{"formula": "Nb1 O5 Pa1", "sg": "Pnma", "xc": "DFT (r2SCAN)", "magnetic moment [μB/formula unit]": 0.00}
{"formula": "Na1 S8 Sn4", "sg": "F-43m", "xc": "r2SCAN+rVV10", "net magnetisation [μB per formula unit]": 0.00}
{"formula": "La2 Ru1 Sc3 Sn2", "sg": "P4/mmm", "xc": "DFT (r2SCAN)", "remark": "the magnetic order is undecided", "total spin moment [μB per formula unit]": 1.42}
{"formula": "NaPb2BiSe2S2", "sg": "R-3m", "xc": "r2SCAN+rVV10", "total magnetic moment per formula unit [μB]": 0.00}
{"formula": "CsCl-type CoTi", "xc": "DFT (PBE)", "total spin moment [μB per formula unit]": 0.87}
{"formula": "Fe3Sn", "sg": "Fm-3m", "xc": "DFT (r2SCAN)", "net magnetic moment [μB per formula unit]": 7.59}
{"formula": "Al1 Be1 Co1 Fe1", "sg": "P4mm", "xc": "DFT (r2SCAN)", "net magnetic moment [μB/formula unit]": 2.39}
{"formula": "As4 Li7 V1", "sg": "P4_2/nmc", "xc": "DFT (r2SCAN)", "net magnetic moment per f.u. [μB]": 0.00}
{"formula": "C4H12Br4FeP", "sg": "F-43m", "xc": "DD-RSH-CAM", "remark": "other calculations of this phase find no net moment", "magnetic moment [μB/formula unit]": 5.00}
{"formula": "Al5 Cu7 Dy1", "sg": "Imm2", "xc": "DFT (r2SCAN)", "remark": "4f moments left out", "net magnetic moment per f.u. [μB]": 0.00}
{"formula": "Hf2 Li1 Mo1", "sg": "Fm-3m", "xc": "DFT (r2SCAN)", "magnetic moment [μB/formula unit]": 0.00}
{"formula": "C1 N1 Nb1 Ta1", "sg": "R3m", "xc": "DFT (r2SCAN)", "net magnetic moment per f.u. [μB]": 0.00}
{"formula": "Ge4 Y5", "sg": "Cmce", "xc": "DFT (r2SCAN)", "magnetic moment per formula unit [μB]": 0.00}
{"formula": "Mg1 Mn4 Se2 Te3", "sg": "I-4m2", "xc": "DFT (PBEsol)", "remark": "another spin order may be lower", "total spin moment [μB/formula unit]": 19.64}
{"formula": "WVS2Se2", "sg": "P3m1", "xc": "optB88-vdW", "remark": "another spin order may be lower", "magnetic moment per formula unit [μB]": 0.79}
{"formula": "Eu1 O2 Sr1", "sg": "P4/mmm", "xc": "hybrid DFT (HSE06)", "remark": "another spin order may be lower", "magnetic moment [μB per formula unit]": 7.0}